As2HfTi2Zr [No. 65] | r2SCAN | cell volume: 419.2 Å³ | number of formula units Z: 4
h-BN | rev-vdW-DF2 | cell volume (Z = 2): 35.72 Å³ | volume per atom: 8.931 Å³